Calculated properties

compound	symmetry	theory	remark	result
InGa3P2Sb2	No. 160	PET-OMAD-S (machine-learned potential)	-	cell volume V (hexagonal axes) 609.1 Å³; number of formula units Z 3; volume per atom 25.38 Å³
ordered W1.5Mo1.5AlC2	No. 156	DFT-PBEsol	-	unit cell volume 146.8 Å³; number of atoms in the cell 12; volume per atom 12.24 Å³
In2GaAl2P5	Cm	DFT-PBE	-	volume of the conventional unit cell (20 atoms) 458.3 Å³; volume per atom 22.91 Å³
Fe2B2O5	No. 2	PBE+D3	D3 may have made this false	unit cell volume 176.4 Å³; number of formula units Z 2; volume per atom 9.800 Å³
Ga2Se3	No. 62	rVV10	-	cell volume V 534.1 Å³; number of formula units Z 4; volume per atom 26.71 Å³
BaSrHfTiO6	Pmm2	MACE-MPA-0 (machine-learned potential)	-	unit cell volume 137.7 Å³; number of formula units Z 1; volume per atom 13.77 Å³
Cu2NiMn3O8	No. 166	DFT-r2SCAN	-	cell volume (hexagonal axes, 42 atoms) 419.2 Å³
ordered Sb4Te1.5Se1.5	No. 12	DFT-PBE	-	volume of the unit cell 874.3 Å³; number of atoms in the cell 28
Co3NiGeSi3	No. 38	DFT-PBEsol	-	volume of the unit cell (Z = 2) 182.1 Å³; volume per atom 11.38 Å³
C36 TiCo2	-	MEAM (force field)	-	unit cell volume (24 atoms) 291.4 Å³
HgB4N4	P-6m2	DFT-r2SCAN	-	cell volume V (Z = 3) 311.6 Å³
CaCu2Ga8	No. 139	DFT-r2SCAN	-	volume of the unit cell 384.3 Å³; number of formula units Z 2
CuAgHgGeS4	No. 82	DFT-HSE06	-	cell volume 346.7 Å³; number of formula units Z 2
Mn2V7O11	No. 2	r2SCAN+U	-	cell volume V (Z = 1) 202.6 Å³
TiCo2Sn	No. 123	MACE-MPA-0 (machine-learned potential)	-	unit cell volume 56.69 Å³; number of atoms in the cell 4
CrO(PO4)	No. 9	r2SCAN+U	-	unit cell volume 372.4 Å³; number of formula units Z 4